| Crystal | Symmetry | System | Method | Remark | Result |
|---|---|---|---|---|---|
| Cr₃RuN | Pm3̄m, No. 221 | - | r2SCAN | - | absorptive part of the interband relative permittivity at 0.5 eV 69; absorptive part of the interband relative permittivity at 0.75 eV 48; absorptive part of the interband relative permittivity at 1 eV 50; absorptive part of the interband relative permittivity at 1.25 eV 46; absorptive part of the interband relative permittivity at 1.5 eV 41; absorptive part of the interband relative permittivity at 2 eV 30 |
| Ti₃GeO₈ | C222, No. 21 | H at an interstitial site (Hᵢ) | HSE06 | further charges may be stable | donor level (+/0) above Ev 3.74 eV; donor level (+/0) below Ec 0.23 eV |
| Sr₂Cu₃O₄Cl₂(001) surface | I4/mmm, No. 139 | outermost layer a half-occupied layer of Cl, subsurface Sr, from the bulk band edges | HSE06 | - | VBM depth below vacuum 5.96 eV |
| Y₃Cu₂ | P4/mbm, No. 127 | - | r2SCAN | - | first-step H₂ uptake by mass 0.51 % |
| BiIn₃Te₂ | I4/mmm, No. 139 | - | PBEsol with spin–orbit coupling | - | resistivity ρa at T = 300 K 22 μΩ cm; c-axis resistivity at 300 K 36 μΩ cm |
| amorphous HfSiO4 | - | Cl on O's site | HSE06 | this method missed its lab check; a learned potential made the glass | standard deviation over sites of the vertical charge transition level above the VBM, charge 0 to +1 0.64 eV |
| ferroelectric orthorhombic HfO₂ | - | C at an interstitial site (Cᵢ) | HSE06 | further charges may be stable | transition level (4+/2+) above Ev 2.59 eV; transition level (4+/2+) below Ec 3.50 eV; double donor level (2+/+) above Ev 3.25 eV; double donor level (2+/+) below Ec 2.84 eV; donor level (+/0) above Ev 3.35 eV; donor level (+/0) below Ec 2.73 eV |
| Li2B2S5 | Cmcm | Sb substituting for S (site 1 of 3), 1 in 30 | r2SCAN | - | net spin magnetization integrated over the cell 1 μB; largest local magnetic moment (spin contribution) 0.191 μB |
| SnIn₄S₇ | P3̄m1, No. 164 | - | r2SCAN+rVV10 | - | volumetric mass density 4.891 g/cm³; average nearest-neighbor distance 2.627 angstrom; a-axis lattice constant 3.842 angstrom; lattice constant c 21.31 angstrom; mean radius of the first coordination shell around the sulfur site 2.712 angstrom |
| Sr₃Ga₂P₄ | Pnnm, No. 58 | - | HSE06 with spin–orbit coupling | - | undoped electrical conductivity over relaxation time at 600 K 6.9e-05 ×10¹⁸ per Ω m s; undoped electrical conductivity over relaxation time at 900 K 0.0059 ×10¹⁸ per Ω m s |
| Fe₅Ge | Cmmm, No. 65 | - | PBEsol | doubtful: it relaxed to a cell whose proportions differ from the given one's by over 8% | minimum optical phonon frequency ω_min at the Γ point (imaginary modes negative) 97.74 cm⁻¹ |
| CuInGa4S8 | P-42m | - | PET-OMAD-S (machine-learned potential) | - | minimum optical phonon frequency ω_min at the Γ point (imaginary modes negative) 62.56 cm⁻¹; average κL at 300 K 7.150 W m-1 K-1; κph(300 K) perpendicular to the c axis 7.978 W m-1 K-1; c-axis κ_lat at 300 K 5.493 W m-1 K-1; lattice thermal conductivity (κxx + κyy + κzz)/3 at 300 K with one isotope per element 7.232 W m-1 K-1 |